| compound | symmetry | system | observed | functional | remark | result |
|---|---|---|---|---|---|---|
| Ba$_{2}$LaPd$_{4}$Sn$_{3}$ | P$\bar{4}$m2 | - | - | r2SCAN | - | 5p orbital population per Ba atom (occupied states) 5.9; barium 5p band centre (filled states only, Fermi level at zero) -13.75 eV; 5d orbital population per La atom (occupied states) 2.3; lanthanum 5d band centre (filled states only, Fermi level at zero) -2.43 eV; 4f orbital population per La atom (occupied states) 0.2; lanthanum 4f band centre (filled states only, Fermi level at zero) -2.19 eV |
| CaLaNi | Cmcm | - | - | r2SCAN | - | E$_{f}$ -0.2 eV/atom |
| Ba3YbTa2O9 | P-3m1 | - | - | r2SCAN | - | product of resistivity and electron mean free path along the least favourable axis 300 ×10⁻¹⁶ Ω m² |
| GaCrSbO6 | P42nm | - | - | r2SCAN+U | - | formation energy relative to the convex hull 27 meV/atom; volumetric mass density 6.07 g/cc; energy of formation including the spin-orbit interaction -1.925 eV/atom |
| Ge/Si$_{0.75}$Ge$_{0.25}$ heterojunction (substrate: Ge(110)) | - | - | - | HSE06 + spin-orbit coupling | - | conduction band discontinuity ΔE$_{c}$ (positive if higher in Si$_{0.75}$Ge$_{0.25}$) -0.305 eV; valence band discontinuity ΔE$_{v}$ (positive if higher in Ge) 0.432 eV; computed energy gap of Ge 0.716 eV; computed energy gap of Si$_{0.75}$Ge$_{0.25}$ 0.843 eV |
| YSc$_{3}$Al$_{8}$ | R3m | - | - | r2SCAN | - | real part of the dielectric function at 633 nm -0.21; imaginary part of the dielectric function at 633 nm 40 |
| Ag$_{2}$InSn$_{2}$ | P$\bar{1}$ | - | - | r2SCAN | - | In-site V$_{zz}$ -13.0 ×10²¹ V/m²; EFG asymmetry (In) 0.33; modulus of the indium nuclear quadrupole coupling e²Qq/h 243 MHz; highest-frequency In NQR line 40.1 MHz |
| AgTaS$_{3}$ | Cmcm | (001) surface plane, top layer a half-occupied layer of Ag, then S | - | r2SCAN | - | average surface stress (f$_{xx}$ + f$_{yy}$)/2 (positive in tension) 1.7 N/m |
| CoNi$_{2}$ | C2/m | - | - | r2SCAN | - | magnetic moment 1.1 μ_B/atom |
| WN$_{2}$ (tungsten dinitride) | P$\bar{6}$m2 | +2.4% (10$\bar{1}$0) biaxial strain | - | LDA | - | computed bandgap energy 0.9 eV |
| Ca$_{2}$AuZn$_{7}$ | P$\bar{4}$m2 | - | - | r2SCAN | - | unscreened Drude ħω_p 6.25 eV; smallest principal Drude plasma energy ħω_p 5.00 eV; lowest plasmon energy 10.70 eV; −ε$_{1}$/ε$_{2}$ at 633 nm 1.9; fraction of incident sunlight absorbed by an opaque specimen 20 %; daylight transmission at 10 nm thickness 37 % |
| Ag$_{4}$SiO$_{4}$ (silver orthosilicate) | P4$_{2}$/n | - | - | r2SCAN | - | Froehlich coupling parameter of the electron polaron 1.52; binding energy of the electron polaron 54 meV; electron-polaron mass m$_{pol}$ 1.1 m_0; hole–LO-phonon Fröhlich coupling α$_{h}$ 1.87; E$_{bind}$ of the hole polaron 67 meV; m$_{pol}$ (holes) 1.8 m_0 |
| AlNb4N5 | P63/mmc | (20-21) surface | - | r2SCAN | - | surface formation energy 2.7 J/m² |
| IrTaO$_{4}$ | Cmmm | - | - | r2SCAN | - | E$_{f}$ -2.0 eV/atom |
| GeSi$_{4}$ | R$\bar{3}$m | - | - | PET-OMat-S (machine-learned potential) | - | average volume per atom 21 Å^3/atom |
| NaBrF$_{2}$ | R$\bar{3}$m | - | - | SCAN+rVV10 | - | computed lowest direct bandgap 1.829 eV |
| DyAgSi | P$\bar{6}$2m | (10$\bar{1}$0) surface plane, t$_{film}$ = 6.0 Å | - | PBEsol | - | magnetic moment 1.6 μ_B/atom |
| Mg$_{5}$PdZn | P4/mmm | - | - | PBEsol+SOC | - | density of states N(E) averaged over approximately E$_{F}$ ± 0.2 eV 0.374 states/eV per atom |
| RbDyS2 | R-3m | S vacancy | - | r2SCAN+rVV10 with HSE06 band edges | further charges may be stable; 4f levels left out | E(2+/+) - E$_{VBM}$ 1.77 eV; E$_{CBM}$ - E(2+/+) 1.43 eV; E(+/0) - E$_{VBM}$ 2.84 eV; E$_{CBM}$ - E(+/0) 0.36 eV |
| ScZrRuIr | F$\bar{4}$3m | (110) surface plane, t$_{film}$ = 6.8 Å | - | optB88-vdW | - | vacuum work function 4.5 eV |
| bcc caesium | - | - | C11 = 2.47 GPa (bcc, single crystal, 78 K), C12 = 2.06 GPa (cubic, single crystal, 78 K), C44 = 1.48 GPa (bcc, single crystal, 78 K) | BLYP | from a calculation that gave no moduli | C$_{11}$ 1.5 GPa; C$_{12}$ 1.7 GPa; C$_{13}$ 1.7 GPa; C$_{33}$ 1.5 GPa; C$_{44}$ 0.9 GPa; C$_{66}$ 0.9 GPa |
| KAuH$_{2}$ | Pnma | - | - | r2SCAN | - | E$_{f}$ -0.3 eV/atom |
| Cs$_{3}$BiSc$_{2}$Te$_{6}$ | C2/m | - | - | r2SCAN+rVV10 | - | mean net atomic charge of Cs from Bader analysis 0.75 e; mean net atomic charge of Bi from Bader analysis 0.90 e; mean net atomic charge of Sc from Bader analysis 1.73 e; mean net atomic charge of Te from Bader analysis -1.10 e |
| Ti$_{8}$TaNb$_{2}$ | C2/m | - | - | r2SCAN | - | Bader volume averaged over Ti sites 14.1 Å³; Bader volume averaged over Ta sites 29.2 Å³; Bader volume averaged over Nb sites 25.5 Å³ |
| Rb$_{3}$CeY$_{3}$Se$_{8}$ | R$\bar{3}$m | - | - | r2SCAN+rVV10 | - | energy spacing of the two uppermost valence bands 0.00 eV |
| MgAl$_{4}$VO$_{8}$ | R3m | - | - | HSE06 | - | computed E$_{g}$ (direct) 2.37 eV |
| WC-type zirconium monosulfide | - | - | - | r2SCAN | - | volumetric mass density 5.72 g/cc; formation energy with respect to competing phases -196 meV/atom; E$_{coh}$ 6.18 eV/atom; density of states at the Fermi level 0.07 per eV per atom |
| RbCuC2 | P42/mmc | - | - | r2SCAN shifted to the HSE06 gap | - | refractive index extrapolated to infinite wavelength 1.87; electronic contribution to the dielectric constant 3.49; index of refraction at 589 nm 1.99; Δn (long-wavelength limit) 0.322; Δn(589 nm) 0.422; Abbe's number 8.3 |
| Y2ScN3 | P-3m1 | N vacancy, site 2d at 1/3 2/3 0.85 | - | r2SCAN with HSE06 band edges | further charges may be stable; Its formation energy is below zero at every Fermi level, so either the crystal takes up this defect in bulk, or a competing phase that would limit it isn't listed | number of unpaired spins in charge state +3 0.00; number of unpaired spins in charge state +2 1 |
| SrMgRh$_{2}$Ge$_{2}$ | P4mm | Rh$_{Mg}$ (q = 0) defect, 24-atom cell, chemical potentials of the pure elements | - | PBEsol | - | defect formation energy 0.7 eV |
| BeCdSn2SbAs3 | Cm | -3.6% biaxial strain in the (001) plane | - | SG4 | - | lowest Γ-point phonon frequency excluding acoustic modes (imaginary reported as negative) 40.69 cm-1 |
| BiMn$_{2}$O$_{2}$(PO$_{4}$) | Pnma | - | - | r2SCAN+U | - | mean net atomic charge of Bi from Bader analysis 1.91 e; mean net atomic charge of Mn from Bader analysis 1.57 e; mean net atomic charge of P from Bader analysis 3.87 e; mean net atomic charge of O from Bader analysis -1.49 e |